DFT results

- Cd4Zn3S5Te2 in R3m: PET-OMat-S+D3(BJ) (machine-learned potential) cell volume (hexagonal axes) 1048 Å³, number of atoms in the cell 42
- BaNiGe3 in I4mm: PBEsol conventional cell volume 196.4 Å³, number of formula units Z 2, volume per atom 19.64 Å³